Calculated properties

According to r²SCAN with hybrid band edges, amorphous Ti$_{0.7}$Nb$_{0.3}$O$_{2.15}$/GaN (remark: a learned potential made the glass; this method failed a lab check: barrier for electrons) has a conduction-band offset ΔE$_{c}$ (Ti$_{0.7}$Nb$_{0.3}$O$_{2.15}$ minus GaN) of 0.752 eV.
According to PBEsol, at the ground state's structure, Y2Si3O3N4 [P-421m] has an estimated E$_{C}$ − E_5d(Ce³⁺) of 0.42 eV.
At the r²SCAN level, Ti$_{2}$IrPd$_{2}$PtAl$_{2}$ [P$\bar{4}$m2, No. 115] shows a total DOS at the Fermi energy calculated with SOC of 0.71 per eV per atom.
At the PET-MAD-S 1.6 (machine-learned potential) level, Ta$_{5}$Pt [C2/m, No. 12] shows an E$_{form}$ of -0.25 eV/atom.
At the r²SCAN+rVV10 level, Li2UGeTe4 [P2/m] shows a DOS effective mass m$_{d}$* of the conduction band of 4.1 m₀, a conduction-band effective DOS at 300 K of 2.1e+20 cm⁻³, an energy of the next same-spin conduction band above the lowest conduction band of 0.16 eV, an effective mass of holes of 0.80 m₀, a density of states effective mass of holes of 2.0 m₀ and an effective density of states in the valence band at 300 K of 7.2e+19 cm⁻³.
At the r²SCAN+rVV10 level, Tl$_{2}$Np$_{2}$HfS$_{6}$ [C2/m, No. 12] shows a net magnetization of 0.00 μB/atom.
According to r²SCAN, CaZn2Si [R-3m] has an in-plane ρ$_{0}$ × λ (⊥ c) of 12.51 10⁻¹⁶ Ω m² and a ρ$_{0}$ × λ (∥ c) of 15.56 10⁻¹⁶ Ω m².
According to r²SCAN+rVV10, K$_{2}$NaRhBr$_{6}$ [P2$_{1}$/c, No. 14] has a minimum rhodium–bromine bond distance d$_{min}$ of 2.50 Å, a minimum sodium–bromine bond distance d$_{min}$ of 2.88 Å and a minimum potassium–bromine bond distance d$_{min}$ of 3.22 Å.
According to r²SCAN + SOC, n-type conduction in Ga$_{3}$AlN$_{4}$ [P$\bar{4}$3m, No. 215] has a maximum power factor per unit relaxation time (PF/τ) at 300 K of 1.9 ×10¹⁰ W/(m K² s), a maximum power factor per unit relaxation time (PF/τ) at 600 K of 5.3 ×10¹⁰ W/(m K² s) and a maximum power factor per unit relaxation time (PF/τ) at 900 K of 9.5 ×10¹⁰ W/(m K² s).
At the r²SCAN+U level, Fe$_{3}$O$_{2}$F$_{2}$ [Pmma, No. 51] shows an atomic volume of 12.0 Å³/atom.
At the r²SCAN level, Na$_{3}$ZrF$_{7}$ [Cm, No. 8] shows an E$_{form}$ of -3.51 eV/atom.
At the GGA-PBEsol level, BeMgCd$_{2}$Te$_{4}$ [P$\bar{4}$2m, No. 111] (under biaxial strain of +1.6% in the (001) plane, other dimensions fixed) shows a softest optical mode frequency at q = 0 (negative if unstable) of 39.02 cm⁻¹, a mean clamped-ion dielectric constant of 7.719 and a long-wavelength refractive index n$_{∞}$ averaged over polarisation directions of 2.778.
According to r²SCAN+D3(BJ), a 2D sheet of Hf$_{2}$PSe$_{2}$ [R$\bar{3}$m, No. 166] (2 layers thick) has a cleaving energy of 0.44 J m⁻².
At the r²SCAN level, Tb5Mg24 [I-43m] shows an E$_{form}$ of -0.06 eV/atom.
According to r²SCAN, Zr$_{2}$MnIr$_{2}$CuAl$_{2}$ [P$\bar{4}$m2, No. 115] has an incompressibility of 166 GPa.
At the HSE level, In$_{5}$Ga$_{2}$P$_{5}$As$_{2}$ [R3m, No. 160] (+0.75% biaxial strain parallel to (0001)) shows an a of 4.158 Å, a length of lattice vector c of 70.67 Å, a mass per unit volume of 4.793 g/cm^3, a ⟨d$_{NN}$⟩ of 2.495 Å, a minimum first-shell distance around As of 2.522 Å and a longest As–X distance (X = first-shell neighbor) of 2.645 Å.